When Sc2PSe (space group Pmmn) is calculated with r²SCAN, the longest center-to-vertex distance in the P coordination polyhedron is 2.684 Å.